First-principles data

| compound | symmetry | functional | result |
|---|---|---|---|
| RuRh | C2/m | GGA-PBE | unit-cell volume 111.2 Å³; number of atoms in the cell 8; volume per atom 13.90 Å³ |
| AlIn2P2As | P1, No. 1 | PET-OMat-S (machine-learned potential) | unit-cell volume 151.7 Å³; number of formula units Z 1; volume per atom 25.28 Å³ |
| TiYLaO5 | P2_1/c, No. 14 | r²SCAN | unit-cell volume 400.6 Å³; number of formula units Z 4 |
| PtIr2W8C7 | P-6m2, No. 187 | r²SCAN | unit-cell volume 206.8 Å³; number of atoms in the cell 18 |
| Ag3Ti | Imm2, No. 44 | EAM (force field) | unit-cell volume 139.0 Å³; number of formula units Z 2; volume per atom 17.38 Å³ |
| OsCo2Ge4 | I4_122, No. 98 | r²SCAN | unit-cell volume 415.8 Å³; number of formula units Z 4 |
| Ir2NdP2 | P4/nmm, No. 129 | r²SCAN | unit-cell volume (10 atoms) 165.9 Å³ |
| FeCoNi2 | P42/mmc | r²SCAN | unit-cell volume (Z = 2) 86.72 Å³; volume per atom 10.84 Å³ |